Simulation summary

| Crystal | Space group | Case | Method | Remark | Result |
|---|---|---|---|---|---|
| ScZrNi | Pnma | - | r²SCAN | - | 400–700 nm absorption cross section per volume of a sphere in water in the small-particle limit 13 μm²/μm³; 700–1350 nm absorption cross section per volume of a sphere in water in the small-particle limit 5.0 μm²/μm³ |
| tetragonal SrSnO₃ | I4/mcm | at p = 3 GPa | HSE | doubtful | hole eff. mass (directional harmonic avg.) 1.774 m₀ |
| Mg5Pt4In | P4/mmm | - | r²SCAN | - | density of states at the Fermi level 0.22 per eV per atom |
| Li₂Ge₄O₉ | Pca2₁ | - | r²SCAN | - | Ge 4s orbital occupancy per atom 0.6; centre of gravity of the occupied Ge 4s states with respect to the top of the valence band -7.55 eV; Ge 4p orbital occupancy per atom 1.0; centre of gravity of the occupied Ge 4p states with respect to the top of the valence band -4.35 eV; O 2p orbital occupancy per atom 5.1; centre of gravity of the occupied O 2p states with respect to the top of the valence band -2.49 eV |
| LaTiPt₂Zn | I4̄m2 | +0.75% biaxial strain parallel to (100) | SevenNet-l3i5 (machine-learned potential) | - | average volume per atom 20.1 A^3/atom |
| non-crystalline Si₄N₂O₅ | - | Br_{O} center, site average | r²SCAN | the same calculation in HSE06 failed its lab check in oxides; a learned potential made the glass | donor level (+1/0) above Ev 2.04 eV; acceptor level (0/-1) above Ev 1.55 eV; transition level (+1/-1) above Ev 1.80 eV |
| ScAl₂B₆ | P6/mmm | - | r²SCAN | - | average volume per atom 8.9 A^3/atom |
| CaFe₂O₃ | Pmmn | - | r2SCAN+U | - | shear modulus of elasticity 63 GPa; Young's modulus (Y) 160 GPa |
| NaH₂PO₄·2H₂O | P2₁2₁2₁ | - | r²SCAN | - | highest polar longitudinal optical phonon frequency 3721 cm-1 |
| LaPtCu | P6̄m2 | - | r²SCAN | - | La 5d partial density of states at the Fermi level per eV per La atom 0.89; La 4f partial density of states at the Fermi level per eV per La atom 0.076; Pt 5d partial density of states at the Fermi level per eV per Pt atom 0.18; Cu 3d partial density of states at the Fermi level per eV per Cu atom 0.099 |
| Zr₂NiRuBi₂ | I4̄2d | - | r²SCAN | - | ordinary refractive index 4.419; index of refraction for c-polarized light 4.445 |
| cubic double perovskite Ba₂CaOsO₆ | - | (111) surface, terminated by a half layer of Ca over Ba | r²SCAN | - | sphere-integrated magnetisation of the outermost osmium atoms 0.77 Bohr magnetons |